Sr$_{2}$Zn$_{2}$In$_{3}$ (Cmcm, no. 63) was studied in r2SCAN, where its E above hull equals 110 meV/atom, its cohesive energy equals 2.35 eV atom⁻¹, its Fermi-level density of states equals 0.53 per eV per atom, its band-structure Sommerfeld coefficient γ$_{band}$ equals 8.82 mJ/(mol K²) and its density ρ equals 5.68 g/cm^3.